orthorhombic Fe4Co (space group #65)
functional: r2SCAN meta-GGA
net moment: 12.33 μB/formula unit

rhombohedral Mn3WO6 (space group #146)
functional: r2SCAN+U+rVV10
total spin moment: 5.0 μB/formula unit

tetragonal CsLiCoF4 (space group #123)
functional: DFT (PBE)
net moment per formula unit: 0.00 μB

Zn2InAlS5 (space group P31m)
functional: optB86b-vdW
net magnetic moment: 0.00 μB per formula unit

trigonal MgCuVF6 (space group #163)
functional: PBE+U
remark: another spin order may be lower
net magnetic moment: 2.00 μB per formula unit

rhombohedral MnZr3O8 (space group #166)
functional: rev-vdW-DF2
remark: another spin order may be lower
magnetic moment: 3.0 μB/formula unit

cubic LiTb4Ni (space group #216)
functional: r2SCAN meta-GGA
remark: 4f moments left out
magnetic moment per formula unit: 0.00 μB

monoclinic Sr11CaGdBi11Cu12S36 (space group #6)
functional: r2SCAN meta-GGA
remark: the magnetic order is undecided
total magnetic moment per formula unit: 7.00 μB

trigonal V2TiS4Se2 (space group #156)
functional: HSE06 hybrid DFT
remark: another spin order may be lower
total spin moment: 2.03 μB per formula unit

monoclinic Na2SrMnV2O8 (space group #14)
functional: r2SCAN meta-GGA
remark: the magnetic order is undecided
total spin moment: 5.00 μB per formula unit

Cs3Co2NiF9 (space group Cm)
functional: PBE+U
remark: another spin order may be lower
net magnetic moment: 2.00 μB/formula unit

orthorhombic Co3Si (space group #59)
functional: r2SCAN meta-GGA
magnetic moment: 4.02 μB per formula unit

hexagonal TiAl3C3 (space group #194)
functional: r2SCAN meta-GGA
magnetic moment per formula unit: 0.00 μB

NpWO6 (space group P-1)
functional: r2SCAN meta-GGA
magnetic moment: 0.00 μB/formula unit

orthorhombic BiSi2O4 (space group #17)
functional: r2SCAN+rVV10
total spin moment: 0.00 μB/formula unit

Ba3B2 (space group I4/mmm)
functional: r2SCAN meta-GGA
remark: the magnetic order is undecided
total spin moment: 0.58 μB/formula unit